{"compound": "BiRhTe", "space_group": "P213", "method": "strained cells' levels (r2SCAN, without spin-orbit coupling)", "conduction-band deformation potential [eV]": 2.4}